Calculated properties

Crystal	Symmetry	System	Method	Result	lab value
monoclinic CH₇P₇O₄	Pc	-	HSE06+D3	calculated lowest direct band-gap energy E_dir 2.281 eV; orientationally averaged effective hole mass (harmonic average) 1.421 m0	-
orthorhombic InSbS₃	Cmc2₁	uniaxial strain ∥ [010]: -1.2%	PBEsol+D3(BJ)	calculated lowest direct band-gap energy E_dir 1.120 eV	-
SrPtO3	P6322	on the lattice of CaPtO3	GW (G0W0@r²SCAN)	calculated lowest direct band-gap energy E_dir 4.600 eV	-
tetragonal ordered CuAl₀.₅Ga₀.₅Se₂	I-4	-	HLE17	calculated lowest direct band-gap energy E_dir 1.335 eV	-
CdI2-type hafnium(IV) sulfide	-	sheared by +3.6% between the [1-100] and [11-20] axes	r²SCAN+D3(BJ)	calculated lowest direct band-gap energy E_dir 2.113 eV	-
Pb3SSe2	P-3m1	-0.75% biaxial strain in the (0001) plane	PBEsol0	calculated lowest direct band-gap energy E_dir 1.171 eV	-
CdZn4SeTe4	R3m	-1.2% biaxial strain in the (10-10) plane	r2SCAN	calculated lowest direct band-gap energy E_dir 0.806 eV	-
zinc blende beryllium selenide	-	biaxial ε∥ = -1.2%, (111) plane	evGW0@r²SCAN	calculated lowest direct band-gap energy E_dir 6.153 eV	unstrained BeSe (zincblende, F-43m): smallest direct gap = 5.5 eV (direct gap at zone centre)